We ran r2SCAN+U+rVV10 on NaPuVCl6 [P-31c] and found that its cell volume V (Z = 2) is 459.2 Å³ and its volume per atom is 25.51 Å³.

We ran r2SCAN+D3(BJ) on alpha-KrF<sub>2</sub> [I4/mmm] and found that its volume of the conventional unit cell (Z = 2) is 109.6 Å³.